## Pt impurity at the Ni site of the NiSi(100)/Si(111) heterointerface, impurity sheet density 1.3×10¹⁴ cm⁻²
DFT-HSE06 results
remark: the contact is strongly strained; an idealized interface; the same calculation in r2SCAN failed its lab check
energy relative to the main interface site (in place of Ni, in the first atomic layer of NiSi): 0.00 eV
energy relative to the main interface site (in place of Ni, in the interior of NiSi): 0.62 eV

## substitutional C at the SiO₂/Si(001) interface, Si site, dimer model, impurity sheet density 1.69×10¹⁴ cm⁻²
DFT-r2SCAN results
remark: energies inside the oxide are probably several eV too high; an idealized interface; this method failed its lab check
energy relative to the main interface site (as an interstitial, in the interior of SiO2): 3.74 eV

## arsenic substituted for germanium or silicon at the interface of Si₀.₇₅Ge₀.₂₅ grown on Si(110), impurity sheet density 1.19×10¹⁴ cm⁻²
DFT-r2SCAN results
remark: the alloy is an ordered stand-in
energy relative to the main interface site (in place of Ge, in the second atomic layer of Si0.75Ge0.25): 0.00 eV
energy relative to the main interface site (in place of Si, in the interior of Si0.75Ge0.25): 0.05 eV
energy relative to the main interface site (in place of Ge, in the interior of Si0.75Ge0.25): -0.02 eV

## In in place of Ge at the interface of NiGe(212) on Ge(001), 1.55×10¹⁴ per cm²
DFT-r2SCAN results
remark: the contact is strongly strained; an idealized interface; this method failed its lab check
energy relative to the main interface site (in place of Ge, in the third atomic layer of NiGe): 0.00 eV
energy relative to the main interface site (in place of Ge, in the interior of NiGe): 0.48 eV

## Si(110)/MoSi₂(001) heterointerface with S atoms occupying Si sites, impurity sheet density 1.59×10¹⁴ cm⁻²
DFT-r2SCAN results
remark: the contact is strongly strained; an idealized interface; this method failed its lab check
energy relative to the main interface site (in place of Si, in the interior of Si): 1.96 eV
energy relative to the main interface site (as an interstitial, in the interior of Si): 1.94 eV
energy relative to the main interface site (in place of Si, in the fifth atomic layer of Si): 1.79 eV
energy relative to the main interface site (in place of Si, in the second atomic layer of Si): 0.53 eV
energy relative to the main interface site (in place of Si, in the first atomic layer of Si): 0.00 eV
energy relative to the main interface site (as an interstitial, in the interface): 0.11 eV

## substitutional C on Ge or Si sites at the Si₀.₅Ge₀.₅/Ge(001) interface, impurity sheet density 1.55×10¹⁴ cm⁻²
DFT-r2SCAN results
remark: the alloy is an ordered stand-in
energy relative to the main interface site (in place of Si, in the second atomic layer of Si0.5Ge0.5): 0.00 eV
energy relative to the main interface site (in place of Ge, in the interior of Si0.5Ge0.5): 0.06 eV
energy relative to the main interface site (in place of Si, in the interior of Si0.5Ge0.5): 0.06 eV

## Mo in place of Ti at the interface of TiC(111) on 4H-SiC(000-1), 3.05×10¹⁴ per cm²
DFT-r2SCAN results
remark: an idealized interface; this method failed its lab check on Si and Ge
energy relative to the main interface site (in place of Ti, in the first atomic layer of TiC): 0.82 eV
energy relative to the main interface site (in place of Ti, in the third atomic layer of TiC): 0.00 eV
energy relative to the main interface site (in place of Ti, in the interior of TiC): -0.10 eV

## Sb substituting for P at the Au(001)/InP(001) interface, impurity sheet density 1.43×10¹⁴ cm⁻²
DFT-r2SCAN results
remark: an idealized interface; this method failed its lab check on Si and Ge
energy relative to the main interface site (in place of P, in the interior of InP): 0.18 eV
energy relative to the main interface site (in place of P, in the sixth atomic layer of InP): 0.18 eV
energy relative to the main interface site (in place of P, in the fourth atomic layer of InP): 0.16 eV
energy relative to the main interface site (in place of P, in the second atomic layer of InP): 0.00 eV

## cobalt substitution for nickel at the NiGe(001)/Ge(001) interface, impurity sheet density 1.03×10¹⁴ cm⁻²
DFT-r2SCAN results
remark: the contact is strongly strained; an idealized interface; this method failed its lab check
energy relative to the main interface site (in place of Ge, in the interior of Ge): 1.92 eV
energy relative to the main interface site (in place of Ni, in the fourth atomic layer of NiGe): 0.12 eV
energy relative to the main interface site (in place of Ni, in the fifth atomic layer of NiGe): 0.00 eV
energy relative to the main interface site (in place of Ni, in the interior of NiGe): 0.07 eV

## Ga in place of Ge or Si at the interface of CoSi2(001) on Si0.5Ge0.5(001), 1.62×10¹⁴ per cm²
DFT-r2SCAN results
remark: another sort of site lies lower; the contact is strongly strained; an idealized interface; this method failed its lab check
energy relative to the main interface site (in place of Ge, in the interior of Si0.5Ge0.5): 0.48 eV
energy relative to the main interface site (in place of Si, in the interior of Si0.5Ge0.5): 0.45 eV
energy relative to the main interface site (in place of Si, in the seventh atomic layer of Si0.5Ge0.5): 0.41 eV
energy relative to the main interface site (in place of Si, in the third atomic layer of Si0.5Ge0.5): 0.29 eV
energy relative to the main interface site (in place of Si, in the second atomic layer of Si0.5Ge0.5): 0.16 eV
energy relative to the main interface site (in place of Ge, in the second atomic layer of Si0.5Ge0.5): 0.15 eV

## hydrogen in an interstitial site at the Si(001)/SiO₂ interface, abrupt-interface model, impurity sheet density 1.69×10¹⁴ cm⁻²
DFT-r2SCAN results
remark: another sort of site lies lower; a nearly equal site gives another shift; energies inside the oxide are probably several eV too high; an idealized interface; this method failed its lab check
energy relative to the main interface site (as an interstitial, in the interior of Si): 0.09 eV
energy relative to the main interface site (as an interstitial, in the interface): 0.00 eV
energy relative to the main interface site (in place of O, in the interface): -0.61 eV
energy relative to the main interface site (in place of O, in the interior of SiO2): 0.47 eV
energy relative to the main interface site (as an interstitial, in the interior of SiO2): 0.68 eV

## As in place of Si at the interface of NiSi2(111) on Si(111), type B, 1.95×10¹⁴ per cm²
DFT-r2SCAN results
remark: an idealized interface; this method failed its lab check
energy relative to the main interface site (in place of Si, in the interior of NiSi2): 0.98 eV